Computed values

Crystal  Symmetry  Method  Remark  Result
Ni2 Ta1  I4/mmm  EAM (force field)  doubtful: it relaxed to a cell whose proportions differ from the given one's by over 8%  unit-cell volume (6 atoms) 76.39 Å³
Cu3Au8Ga2  P2/m  r2SCAN  -  volume of the conventional unit cell (13 atoms) 224.6 Å³
Ruddlesden–Popper Ba3Zr2O7  -  PBE  -  unit cell volume (Z = 2) 392.2 Å³
Ca1 Cd2 O4 Rb2  C2/m  r2SCAN  -  unit-cell volume (Z = 2) 338.7 Å³
GaPO4 (gallium orthophosphate)  Pnma  r2SCAN  -  unit cell volume (Z = 4) 253.2 Å³; volume per atom 10.55 Å³
Ge2 Mg3 Ru3 Si1  P-62m  r2SCAN  -  cell volume (9 atoms) 134.3 Å³; volume per atom 14.92 Å³
Ca4PrO(BO3)3  Cm  PBE0  -  cell volume 463.3 Å³; number of atoms in the cell 36
GaAlN2  P3m1  PET-OMat-S (machine-learned potential)  -  unit cell volume 134.2 Å³; number of formula units Z 3; volume per atom 11.19 Å³
C1 Hf2 N2 V1  P3m1  PBEsol  -  unit cell volume 64.05 Å³; number of atoms in the cell 6
Pd1 Pt3 Ti4  Fmm2  PET-OMAD-S (machine-learned potential)  -  unit cell volume (32 atoms) 481.8 Å³; volume per atom 15.06 Å³
Fe1 Ni1 Zr4  P4/mmm  r2SCAN  -  unit cell volume (6 atoms) 111.2 Å³; volume per atom 18.54 Å³
K2Na(BF4)3  P213  r2SCAN+rVV10  -  unit cell volume (Z = 4) 1063 Å³
Cd2 Ga3 P3 Se2  P2_1  r2SCAN+rVV10  -  unit cell volume 1843 Å³; number of formula units Z 8; volume per atom 23.04 Å³
Se1 Si1 Ta2 Te1  P3m1  rev-vdW-DF2  -  unit cell volume 108.4 Å³; number of atoms in the cell 5
Ge1 Sn1  P-6m2  PET-MAD-S 1.6 (machine-learned potential)  -  unit cell volume 116.3 Å³; number of formula units Z 2
Ba1 Cu1 La1 Si3  Fmmm  r2SCAN  -  cell volume V (48 atoms) 1118 Å³; volume per atom 23.30 Å³
LaAl2Si2  I4/mmm  r2SCAN  -  unit-cell volume 192.5 Å³; number of atoms in the cell 10; volume per atom 19.25 Å³
HfW2O8 (hafnium tungstate)  Cmmm  r2SCAN+rVV10  -  unit cell volume (22 atoms) 317.5 Å³; volume per atom 14.43 Å³
Cu1 In1 K2 P2  Ibam  r2SCAN+rVV10  -  volume of the unit cell (24 atoms) 557.3 Å³
Ca1 Pd1 Ru1 Si2  F222  PBEsol  -  cell volume V 332.0 Å³; number of atoms in the cell 20
NaGaO2 (sodium gallate)  R-3m  PBEsol  -  volume of the unit cell (hexagonal axes, Z = 3) 124.0 Å³
C1 O5 Sb2  C222_1  r2SCAN+rVV10  -  conventional cell volume (Z = 4) 381.8 Å³
Al1 Ni4 Sb1  F-43m  r2SCAN+rVV10  -  unit cell volume 302.8 Å³; number of atoms in the cell 24; volume per atom 12.62 Å³
Hg3 Mg3 Se5 Te1  P3m1  PBEsol0+SOC  -  cell volume V 333.9 Å³; number of formula units Z 1; volume per atom 27.82 Å³